First-principles data

rhombohedral Pm$_2$GeCl$_2$ (R-3m)
functional: r2SCAN+rVV10
remark: 4f levels left out
energy above hull: 5 meV/atom
density: 5.11 g/cm³

orthorhombic germanium dioxide (Pna2$_1$), (100) facet, outermost layer O, subsurface Ge, O and O
functional: r2SCAN
outer atoms move out from slab middle (O): -2.36 Å